| Crystal | Space group | Method | Result |
|---|---|---|---|
| BiMnGaO₅ | Pbam, orthorhombic | r2SCAN+U | unit cell volume (32 atoms) 368.6 Å³ |
| Ti₂MoWCo₆Pt₆ | I4̄2m, tetragonal | EAM (force field) | volume of the unit cell 446.8 Å³; number of formula units Z 2 |
| stibnite-type BiSbSe₃ | - | optB86b-vdW | conventional cell volume (Z = 4) 554.8 Å³ |
| Ti₄AuSiN₂ | P6̄m2, hexagonal | mBEEF | cell volume V 101.1 Å³; number of formula units Z 1; volume per atom 12.63 Å³ |
| rhombohedral MoS₂ | - | r2SCAN+rVV10 | volume of the unit cell (hexagonal axes) 162.4 Å³; number of formula units Z 3 |
| PdAg₇ | Pmm2, orthorhombic | PBE | cell volume (Z = 1) 141.0 Å³ |
| zircon-type LuPO4 | I41/amd | PET-MAD-S 1.6+D3(BJ) (machine-learned potential) | unit-cell volume (24 atoms) 271.4 Å³ |
| CuIn2PtO6 | R3 | PBEsol | cell volume (hexagonal axes) 347.3 Å³; number of formula units Z 3 |
| Li₃CrF₆ | P3̄1c, trigonal | r2SCAN+U | conventional cell volume 202.2 Å³; number of atoms in the cell 20 |
| KNiCuP₂ | P4/nmm, tetragonal | r2SCAN | unit-cell volume 188.3 Å³; number of atoms in the cell 10 |
| V₁₄Cd₃C₇ | P3̄m1, trigonal | PBEsol | volume of the unit cell (24 atoms) 281.0 Å³ |
| ZnGa7 | Fm-3m | PBEsol | unit cell volume (32 atoms) 551.7 Å³ |